Computed values

crystal & space group & system & functional & remark & result & measured \\
\hline
magnesium manganese(III) oxide & Imma & at 600 K & r²SCAN+U & - & phonon frequency below which 50% of the heat is carried 91 cm-1; phonon frequency below which 90% of the heat is carried 269 cm-1 & - \\
Ba$_4$Pt$_2$Au$_5$ & P2/m & - & r2SCAN & - & imaginary part of the interband dielectric function at 3 eV 9.3; imaginary part of the interband dielectric function at 5 eV 5.8 & - \\
C15H9N3O2 & P-1 & - & r²SCAN+rVV10 & - & elastic tensor component C$_{11}$ 17.9 GPa; elastic tensor component C$_{12}$ 6.6 GPa; elastic tensor component C$_{13}$ 9.9 GPa; elastic tensor component C$_{22}$ 37.8 GPa; elastic tensor component C$_{23}$ 10.5 GPa; elastic tensor component C$_{33}$ 25.1 GPa & - \\
Nb2SnC MAX phase & P63/mmc & - & r²SCANh & - & G (polycrystalline average) 91.9 GPa; isotropic Young's modulus 235 GPa; isotropic Poisson's ratio 0.282; elastic constant C$_{11}$ 276 GPa; elastic constant C$_{12}$ 106 GPa; elastic constant C$_{13}$ 143 GPa & Young's modulus = 216 GPa (211 MAX phase) \\
Ni$_3$PtCu$_3$ & P6$_3$/m & - & r2SCAN & - & 3d-projected local density of states at the Fermi level per eV per nickel atom 1.28; 5d-projected local density of states at the Fermi level per eV per platinum atom 0.71; 3d-projected local density of states at the Fermi level per eV per copper atom 0.15 & - \\
Co$_3$RhIr$_2$ & P2$_1$/m & - & r2SCAN & - & unsigned on-site spin magnetic moment (Co, w/ SOC) 2.15 Bohr magnetons; unsigned on-site spin magnetic moment (Rh, w/ SOC) 0.65 Bohr magnetons; unsigned on-site spin magnetic moment (Ir, w/ SOC) 0.55 Bohr magnetons; net spin moment with SOC 7.83 μB per formula unit & - \\
LaYZn2As2O2 & P4mm & H interstitial (H_i) & r²SCAN with HSE06 band edges & - & (-1/+1) thermodynamic transition level above the valence band edge 0.69 eV; (-1/+1) thermodynamic transition level below the conduction band edge 0.88 eV & - \\
CsReF8 & P4/nmm & electrons & HSE06 + SOC & The electrons are so heavy that they may hop rather than move in bands, which the calculation assumes & S (300 K, doping 1e+18 cm⁻³) -801 uV/K; S (300 K, doping 1e+19 cm⁻³) -603 uV/K; S (300 K, doping 1e+20 cm⁻³) -404 uV/K; S (300 K, doping 1e+21 cm⁻³) -200 uV/K & - \\